Q: What does r2SCAN+D3(BJ) give for Nb$_{6}$Se$_{3}$S (space group Amm2, No. 38)?
A: The unit cell volume is 376.2 Å³, the number of formula units Z is 2 and the volume per atom is 18.81 Å³.